Computed values

Q: What does r2SCAN+rVV10 give for tetragonal Rb2HgO2(001) on top of monoclinic gallium(III) selenide (010)?
A: The ideal work of separation is 0.211 J m-2, the shortest nearest-neighbor distance across the interface is 3.43 Å and the interface dipole barrier is -1.33 eV.